Task: estimate the r²SCAN result for Li2Sc3AsS4 (space group R-3m).
Answer: calculated VBM–CBM gap 0.00 eV

Q: What does r²SCAN give for Y6Ag5Au (space group Cmmm)?
A: The calculated VBM–CBM gap is 0.00 eV.

Task: estimate the HSE06 result for Cs2KMoBr6 (space group Fm-3m).
Answer: calculated VBM–CBM gap 3.46 eV

Task: estimate the PBEsol result for the ZrNb3C2N2(110) surface (space group P4/mmm) (6.7 Å thin film).
Answer: calculated VBM–CBM gap 0.00 eV

Task: estimate the DD-RSH-CAM with spin-orbit coupling result for BaSr3Sc2Ga2O10 (space group P1).
Answer: calculated VBM–CBM gap 5.98 eV

Q: What does PBEsol give for Ti2ZnN MAX phase?
A: The calculated VBM–CBM gap is 0.00 eV.

Task: estimate the r²SCAN result for CaZn2Ge2 (space group I4/mmm).
Answer: calculated VBM–CBM gap 0.00 eV

Q: What does HSE06 give for MgHg2S3 (space group Cc)?
A: The calculated VBM–CBM gap is 1.62 eV.

Task: estimate the HSE06 result for Fr2KInH2F4 (space group I4/mmm) (constrained to the Fr2KBiH2F4 lattice).
Answer: calculated VBM–CBM gap 5.89 eV

Task: estimate the r2SCAN+rVV10 result for Rb3HBrCl (space group P2_1/m).
Answer: calculated VBM–CBM gap 3.69 eV

Q: What does CAM-B3LYP give for C4H9N (space group P2_1/c) (+6.75% shear deformation between [100] and [010]) (remark: doubtful: the cell may not be fully relaxed)?
A: The calculated VBM–CBM gap is 8.67 eV.

Task: estimate the r²SCAN result for the CaYO4(010) surface (space group Cm) (5.6 Å thin film).
Answer: calculated VBM–CBM gap 0.00 eV

Q: What does DD-r2SCANH with spin-orbit coupling give for SrCa2Al2N4 (space group Cc)?
A: The calculated VBM–CBM gap is 4.19 eV.

Q: What does HSE06 give for Rb2MnBr6 (space group Fm-3m)?
A: The calculated VBM–CBM gap is 1.11 eV.

Task: estimate the LDA result for Ta7Mo (space group P4/mmm).
Answer: calculated VBM–CBM gap 0.00 eV

Task: estimate the evGW0@PBEsol result for YSi2TaO8 (space group I-4m2).
Answer: calculated VBM–CBM gap 5.79 eV